Calculated properties

optB88-vdW predicts that Fe₂NiAs (I4̄) (remark: another spin order may be lower) has a total magnetic moment per formula unit of 4.10 μB.

r2SCAN meta-GGA gives AuGaSiF₆ (P3) a total spin moment per formula unit of 0.04 μB.

r2SCAN+rVV10 predicts that Ge₃MoSe₆ (P1) has a magnetic moment of 0.00 μB per formula unit.

r2SCAN+rVV10 gives pyrochlore Ca₂Ta₂O₇ a total magnetic moment per formula unit of 0.00 μB.

r2SCAN meta-GGA predicts that cubic BaFeO3 (Pm-3m) has a total magnetic moment of 4.0 μB per formula unit.

r2SCAN+rVV10 gives ThZrSn (I4/mmm) a total magnetic moment of 0.00 μB per formula unit.

r2SCAN meta-GGA predicts that ZrSe₂ (Fd3̄m) has a magnetic moment of 0.00 μB per formula unit.

DFT (PBEsol) predicts that Ce₂TiAlO₆ (P4/mmm) (remark: another spin order may be lower) has a total magnetic moment of 3.00 μB/formula unit.